Calculated properties

ZrFeSb (P63mc) by r²SCAN -> unit cell volume 113.5 Å³, number of atoms in the cell 6
Cr2SiO4 (Fddd) by HSE06 -> unit cell volume 623.8 Å³, number of atoms in the cell 56
Ti6CrCo5 (Cmmm) by r²SCAN -> unit cell volume (24 atoms) 319.1 Å³, volume per atom 13.30 Å³
Ho2NiSi (P21/m) by r²SCAN -> unit cell volume 166.5 Å³, number of atoms in the cell 8